| crystal | symmetry | system | theory | remark | result | measured |
|---|---|---|---|---|---|---|
| C34H32N2S2 | P-1 | - | r2SCAN+rVV10 | - | effective mass of electrons in the [011̄] direction 0.43 m₀ | - |
| NbVRh₂ | P4/mmm | - | r2SCAN meta-GGA | - | Bader partial charge averaged over Nb sites 1.00 e; Bader partial charge averaged over V sites 1.13 e; Bader partial charge averaged over Rh sites -1.06 e | - |
| SbAs | P2₁3 | - | r2SCAN meta-GGA | - | density 5.56 g cm⁻³; cohesion energy 2.68 eV atom⁻¹ | SbAs (hexagonal, R-3m): density = 6 g/cm³ (298 K) |
| α-GaGeTe | - | F at the Te position, under the most favorable growth conditions for the defect | r2SCAN+rVV10 with HSE06 band edges | further charges may be stable | formation energy (charge +1, Fermi level at VBM) 1.67 eV; formation energy (charge 0, Fermi level at VBM) 1.81 eV; formation energy (charge -1, Fermi level at VBM) 1.88 eV; formation energy (charge -2, Fermi level at VBM) 3.39 eV; formation energy (charge -3, Fermi level at VBM) 3.99 eV | - |
| Sn₂F₃I | Cmcm | - | SOGGA | doubtful: it includes the strain energy of another functional's geometry | E_form -1.9 eV atom⁻¹ | - |
| FePd | P4/nmm | - | r2SCAN meta-GGA | - | E_form -0.1 eV atom⁻¹ | - |
| Zr3O3N2 | Cm | at 600 K | r2SCAN meta-GGA | - | frequency ω at which the normalized cumulative κL reaches 50% 70 cm^-1; frequency ω at which the normalized cumulative κL reaches 90% 224 cm^-1 | - |
| Pu₂ONBr | C2/m | - | HSE06 hybrid DFT | - | theoretical VBM–CBM gap 1.6 eV | - |
| Sr8MgCu2 | C2/m | - | r2SCAN meta-GGA | - | principal EFG component Vzz at the Mg site -0.99 ×10²¹ V/m²; EFG asymmetry (Mg) 0.42; abs(CQ) for Mg 4.74 MHz; highest ν_NQR(Mg) 1.38 MHz; principal EFG component Vzz at the Cu site -0.74 ×10²¹ V/m²; EFG asymmetry (Cu) 0.80 | - |
| YAB (YAl₃(BO₃)₄) | - | Si at the Al position | r2SCAN with HSE06 band edges | - | ZPL (h⁺ capture at q = 0) 6.26 eV; Franck-Condon shift dFC for capture of a hole by a center of charge 0 2.34 eV; average phonon energy for hole capture in charge state 0 89 meV; lower limit on the Huang–Rhys factor for hole capture by a center of charge 0 26.3; classical barrier for nonradiative hole capture in charge state 0 1.64 eV; PL band maximum ħω_max for radiative capture of a VBM hole in charge state 0 3.92 eV | - |
| Sn6Si5Ge | Cm | - | DFT (PBEsol) | doubtful: it relaxed to a cell whose proportions differ from the given one's by over 8% | HV (empirical estimate) 5.632 GPa; longitudinal sound velocity vl (polycrystalline) 4.819 km s⁻¹; transverse wave speed cT in a polycrystalline solid 2.804 km s⁻¹; elastic Debye temperature θD 308.8 K | - |
| YGa₂ | P6/mmm | - | r2SCAN meta-GGA | - | temperature coefficient of resistivity at room temperature 0.35 % per K; specific electrical resistance at 77 K 5.6 uOhm cm; resistivity of a 8 nm nanowire along the most favorable of the three axes at room temperature 38 uOhm cm; current-weighted carrier mean free path ℓ (300 K) 6.1 nm; Drude momentum relaxation time at room temperature 7.6 fs; Wiedemann–Franz estimate of κe at room temperature 26 W/(m K) | - |